[HSE06+BSE] orthorhombic LiInF4 (space group Cmmm), keeping the LiGaF4 lattice: ground-state direct-exciton binding energy = 1.479 eV, energy of the first bright exciton = 6.068 eV, RI at 589 nm (incl. excitons) = 1.575
[HSE06+BSE] tetragonal Ba2MgS2Cl2 (space group I4/mmm): ground-state direct-exciton binding energy = 0.646 eV, RI at 589 nm (incl. excitons) = 2.146
[HSE06+BSE] Li2ClBr (space group P-4m2), at 2 GPa: ground-state direct-exciton binding energy = 0.768 eV, energy of the first bright exciton = 5.744 eV, RI at 589 nm (incl. excitons) = 1.842
[HSE06+BSE] β-BaHfP2O8: ground-state direct-exciton binding energy = 1.272 eV, energy of the first bright exciton = 5.449 eV, RI at 589 nm (incl. excitons) = 1.738
[HSE06+BSE] orthorhombic Si2N2O (space group Cmc21), ε_[001] = -1%, uniaxial: ground-state direct-exciton binding energy = 0.518 eV, RI at 589 nm (incl. excitons) = 1.869 [expt.: unstrained Si2N2O (sinoite, Cmc21): refractive index = 1.855 (at 589 nm, middle principal value)]
[HSE06+BSE] Li3TaO4 (space group C2/m), +2% biaxial strain in the (001) plane: ground-state direct-exciton binding energy = 1.143 eV, energy of the first bright exciton = 2.971 eV, RI at 589 nm (incl. excitons) = 2.061
[HSE06+BSE] cubic La2Zr2O7 (space group Fd-3m), under an applied pressure of 6 GPa (remark: doubtful): ground-state direct-exciton binding energy = 0.571 eV, RI at 589 nm (incl. excitons) = 2.092
[HSE06+BSE] orthorhombic CaZr2SeO8 (space group Cmmm), keeping the CaZr2TeO8 lattice: ground-state direct-exciton binding energy = 0.781 eV